DFT results

Q: What does r²SCAN give for AlIn3 [I4/mmm, No. 139] (remark: doubtful: the cell and its end members may not have kept one structure)?
A: The mixing energy relative to In and Al in the I4/mmm structure is 142.6 meV/atom.

Task: estimate the r²SCAN result for AlIn [P4/mmm, No. 123] (remark: doubtful: the cell and its end members may not have kept one structure).
Answer: mixing energy relative to In and Al in the I4/mmm structure 220.1 meV/atom